Computed values

hybrid DFT (HSE06) predicts that a P_S center in Be₂SeS (space group I-42d) has a (+1/0) level relative to the valence band maximum of 0.17 eV, a (+1/0) level's depth below the conduction band minimum of 3.53 eV, a (0/−1) level relative to the valence band maximum of 0.97 eV and a (0/−1) level's depth below the conduction band minimum of 2.73 eV.
LAK gives Cd4Pd2GaAl (space group P-6m2) an average DOS within approximately ±0.2 eV of the Fermi level of 0.212 states/eV per atom.
BLYP gives C15 HfZn₂ (space group Fd-3m) a μ_spin(Hf) of 0.34 μ_B.
hybrid DFT (HSE06) predicts that S on O's site in C16H12N2O8 (space group P-1) (site 2i at 0.25 0.5 0.7) has a (+1/0) level relative to the valence band maximum of 0.07 eV and a (+1/0) level's depth below the conduction band minimum of 3.18 eV.
DFT (r2SCAN) gives Sm₃Pt₇Sb₄ (space group C2/m) a Sm 5d projected DOS at the Fermi level (states/eV per Sm atom) of 0.43, a Pt 5d projected DOS at the Fermi level (states/eV per Pt atom) of 0.34, a Sb 5s projected DOS at the Fermi level (states/eV per Sb atom) of 0.036 and a Sb 5p projected DOS at the Fermi level (states/eV per Sb atom) of 0.41.
DFT (r2SCAN) predicts that MgZn₅Se₄Te₂ (space group P31m) has a harmonic average of the effective mass of holes over crystal directions of 0.326 mₑ.
DFT (r2SCAN) gives Zr₆RuRh₅ (space group Cmmm) a Re εr at 633 nm wavelength of -1.6 and an absorptive part ε2 of the complex permittivity for 633 nm light of 12.
DFT (r2SCAN) gives Sc₂Zr₄Ti (space group R3m) a number of electrons per f.u. not assigned to any atom of 0.17.